First-principles data

We ran r²SCAN on Ba2Sr(BO3)2 (space group C2/m) and found that its ε∞ is 3.17, its ionic dielectric constant ε_ion is 9.41, its refractive index n is 1.78, its linear birefringence is 0.101, its electronic zero-frequency reflectivity R(0) is 0.079 and its electronic polarizability volume is 16.2 Å³ per formula unit. We ran HSE on tetragonal lithium tellurate (space group P4122) and found that its ε∞ is 3.06, its refractive index n is 1.75, its linear birefringence is 0.030, its electronic zero-frequency reflectivity R(0) is 0.074 and its electronic polarizability volume is 7.36 Å³ per formula unit. We ran r²SCAN on monoclinic B2Na2O10TeY2 (space group P21/c) and found that its ε∞ is 3.17, its ionic dielectric constant ε_ion is 6.51, its refractive index n is 1.78, its linear birefringence is 0.024, its electronic zero-frequency reflectivity R(0) is 0.079 and its electronic polarizability volume is 20.6 Å³ per formula unit. When hexagonal lithium borohydride (space group P63mc) is calculated with HSE, the ε∞ is 2.34, the refractive index n is 1.53, the linear birefringence is 0.034, the electronic zero-frequency reflectivity R(0) is 0.044 and the electronic polarizability volume is 4.03 Å³ per formula unit. When Cu5O2(AsO4)2 (space group P-1) is calculated with HSE06, on the structure from r2SCAN+U, the ε∞ is 3.91. We ran HSE on orthorhombic ClO4Sr2V (space group Pbcm) and found that its ε∞ is 3.05, its refractive index n is 1.75, its linear birefringence is 0.030, its electronic zero-frequency reflectivity R(0) is 0.074 and its electronic polarizability volume is 13.7 Å³ per formula unit. When beta-BiCsS2 is calculated with r2SCAN and r2SCAN+rVV10, the ε∞ is 5.37, the ionic dielectric constant ε_ion is 10.4, the refractive index n is 2.32, the linear birefringence is 0.400, the electronic zero-frequency reflectivity R(0) is 0.158 and the electronic polarizability volume is 18.8 Å³ per formula unit. We ran r2SCAN+U and HSE06 on monoclinic strontium chromium hafnium oxide (Sr3Cr2HfO9) (space group C2) and found that its ε∞ is 5.35, its ionic dielectric constant ε_ion is 34.4, its refractive index n is 2.31, its linear birefringence is 0.155, its electronic zero-frequency reflectivity R(0) is 0.157 and its electronic polarizability volume is 25.5 Å³ per formula unit. When Ba3PtO4 (space group I4/mmm) is calculated with HSE, the ε∞ is 4.62, the refractive index n is 2.15, the linear birefringence is 0.169, the electronic zero-frequency reflectivity R(0) is 0.133 and the electronic polarizability volume is 19.0 Å³ per formula unit. We ran HSE on monoclinic barium bismuth oxide (Ba7Bi4O) (space group C2/m) and found that its ε∞ is 7.44, its refractive index n is 2.73, its linear birefringence is 0.095, its electronic zero-frequency reflectivity R(0) is 0.215 and its electronic polarizability volume is 85.4 Å³ per formula unit. We ran HSE on orthorhombic AsIn3O7 (space group C2221) and found that its ε∞ is 4.16, its refractive index n is 2.04, its linear birefringence is 0.032, its electronic zero-frequency reflectivity R(0) is 0.117 and its electronic polarizability volume is 15.3 Å³ per formula unit. We ran HSE on HfZrRh2Sb2 (space group R3m) and found that its ε∞ is 14.0, its refractive index n is 3.74, its linear birefringence is 0.000, its electronic zero-frequency reflectivity R(0) is 0.334 and its electronic polarizability volume is 24.0 Å³ per formula unit. When α-V2O5 (space group Pmmn) is calculated with HSE, the ε∞ is 4.71, the refractive index n is 2.17, the linear birefringence is 0.411, the electronic zero-frequency reflectivity R(0) is 0.136 and the electronic polarizability volume is 11.4 Å³ per formula unit. In the lab, it shows an electronic permittivity of 4 and a refractive index of 2.42. When orthorhombic calcium indium aluminum oxide (Ca2InAlO5) (space group Cmc21) is calculated with HSE, the ε∞ is 3.46, the refractive index n is 1.86, the linear birefringence is 0.057, the electronic zero-frequency reflectivity R(0) is 0.091 and the electronic polarizability volume is 11.7 Å³ per formula unit. When monoclinic titanium vanadium oxide (TiV3O8) (space group Cc) is calculated with r2SCAN+U and HSE06, the ε∞ is 5.33, the ionic dielectric constant ε_ion is 13.1, the refractive index n is 2.31, the linear birefringence is 0.094, the electronic zero-frequency reflectivity R(0) is 0.156 and the electronic polarizability volume is 19.6 Å³ per formula unit. We ran HSE on triclinic C4H9NaO7 (space group P-1) and found that its ε∞ is 2.27, its refractive index n is 1.51, its linear birefringence is 0.222, its electronic zero-frequency reflectivity R(0) is 0.041 and its electronic polarizability volume is 13.5 Å³ per formula unit. When monoclinic CrO12P4 (space group C2/c) is calculated with HSE, the ε∞ is 4.37, the refractive index n is 2.09, the linear birefringence is 0.788, the electronic zero-frequency reflectivity R(0) is 0.124 and the electronic polarizability volume is 27.3 Å³ per formula unit. We ran HSE on monoclinic CrHLaO5 (space group P21/c) and found that its ε∞ is 3.65, its refractive index n is 1.91, its linear birefringence is 0.033, its electronic zero-frequency reflectivity R(0) is 0.098 and its electronic polarizability volume is 11.7 Å³ per formula unit. When trigonal AsGaSSi (space group P3m1) is calculated with r2SCAN and r2SCAN+rVV10, the ε∞ is 7.58, the ionic dielectric constant ε_ion is 1.52, the refractive index n is 2.75, the linear birefringence is 0.517, the electronic zero-frequency reflectivity R(0) is 0.218 and the electronic polarizability volume is 14.7 Å³ per formula unit. When tetragonal copper hafnium sulfide (Cu4HfS4) (space group I-42m) is calculated with HSE, the ε∞ is 6.53, the refractive index n is 2.56, the linear birefringence is 0.030, the electronic zero-frequency reflectivity R(0) is 0.191 and the electronic polarizability volume is 25.3 Å³ per formula unit. We ran r²SCAN on Sr2ScO3Cl (space group P4/nmm) and found that its ε∞ is 3.57, its ionic dielectric constant ε_ion is 22.3, its refractive index n is 1.89, its linear birefringence is 0.010, its electronic zero-frequency reflectivity R(0) is 0.095 and its electronic polarizability volume is 12.9 Å³ per formula unit. When LiPrO2 (space group P21/c) is calculated with r²SCAN, the ε∞ is 4.13, the ionic dielectric constant ε_ion is 12.7, the refractive index n is 2.03, the linear birefringence is 0.030, the electronic zero-frequency reflectivity R(0) is 0.116 and the electronic polarizability volume is 6.20 Å³ per formula unit. When orthorhombic AsCa4NTe (space group Cmcm) is calculated with HSE, the ε∞ is 6.73, the refractive index n is 2.59, the linear birefringence is 0.081, the electronic zero-frequency reflectivity R(0) is 0.197 and the electronic polarizability volume is 26.7 Å³ per formula unit. When CaAl2GeO6 (space group C2/c) is calculated with HSE, the ε∞ is 2.79, the refractive index n is 1.67, the linear birefringence is 0.048, the electronic zero-frequency reflectivity R(0) is 0.063 and the electronic polarizability volume is 10.9 Å³ per formula unit. When monoclinic C2O12P2Sn4 (space group P21/c) is calculated with HSE, the ε∞ is 3.43, the refractive index n is 1.85, the linear birefringence is 0.137, the electronic zero-frequency reflectivity R(0) is 0.089 and the electronic polarizability volume is 33.1 Å³ per formula unit. When orthorhombic InLa2O7Sb (space group Imma) is calculated with HSE, the ε∞ is 3.96, the refractive index n is 1.99, the linear birefringence is 0.005, the electronic zero-frequency reflectivity R(0) is 0.110 and the electronic polarizability volume is 18.5 Å³ per formula unit. We ran HSE on La3AlTe6 (space group Cmc21) and found that its ε∞ is 7.62, its refractive index n is 2.76, its linear birefringence is 0.070, its electronic zero-frequency reflectivity R(0) is 0.219 and its electronic polarizability volume is 58.8 Å³ per formula unit. When orthorhombic inverse perovskite Ca3GeO (space group Pnma) is calculated with r²SCAN, the ε∞ is 13.0, the ionic dielectric constant ε_ion is 16.2, the refractive index n is 3.60, the linear birefringence is 0.012, the electronic zero-frequency reflectivity R(0) is 0.319 and the electronic polarizability volume is 19.9 Å³ per formula unit. We ran r2SCAN+U and HSE06 on α-MnMoO4-type chromium vanadate and found that its ε∞ is 4.70, its ionic dielectric constant ε_ion is 5.00, its refractive index n is 2.17, its linear birefringence is 0.014, its electronic zero-frequency reflectivity R(0) is 0.136 and its electronic polarizability volume is 9.31 Å³ per formula unit. We ran r2SCAN0 on trigonal barium zincate (space group P3121) and found that its ε∞ is 3.45, its lowest zone-centre optical mode frequency is 79 cm⁻¹ and its maximum phonon frequency ω_max at Γ (with NAC) is 657 cm⁻¹. We ran HSE on orthorhombic Cl5Cs2ORh (space group Cmcm) and found that its ε∞ is 3.30, its refractive index n is 1.82, its linear birefringence is 0.064, its electronic zero-frequency reflectivity R(0) is 0.084 and its electronic polarizability volume is 25.4 Å³ per formula unit. We ran r²SCAN on rhombohedral strontium bismuth tin oxide (SrBi2SnO6) (space group R3) and found that its ε∞ is 5.08, its ionic dielectric constant ε_ion is 32.2, its refractive index n is 2.25, its linear birefringence is 0.071, its electronic zero-frequency reflectivity R(0) is 0.148 and its electronic polarizability volume is 21.5 Å³ per formula unit.